DFT results

[r2SCAN] orthorhombic FeSn2 (iron distannide) [No. 70]: mean Bader basin volume (Fe) = 13.9 Å³, mean Bader basin volume (Sn) = 22.6 Å³
[r²SCAN with HSE06 band edges] BaZn3V2O8(OH)2 [R-3m], O vacancy, site 18h at 0.16 0.84 0.56, in the growth that favours it most (remark: further charges may be stable; By its imaginary polar vibration the perfect crystal would distort at 0 K, and these numbers are for the undistorted form): formation energy with Fermi level at valence band top (charge +2) = -3.24 eV, formation energy with Fermi level at valence band top (charge +1) = -0.17 eV
[r²SCAN+rVV10] P4/mmm CoPt(101) on Fm-3m LaMg3(111): work of separation = 3.15 J/m², shortest distance across = 2.56 Å, contact potential = 1.41 eV
[r2SCAN] orthorhombic La2Ir [No. 62]: colour CIELAB (L*) = 70, colour CIELAB (a*) = 15, colour CIELAB (b*) = 7, colour CIELAB (C*) = 17